PBE predicts that InS (C2/c) has a net moment per formula unit of 0.00 μB.